Q: What does r2SCAN meta-GGA give for Ni12AlSi3 (P4/mmm, tetragonal)?
A: The density of states within about 0.4 eV of the Fermi level is 0.726 states/eV per atom.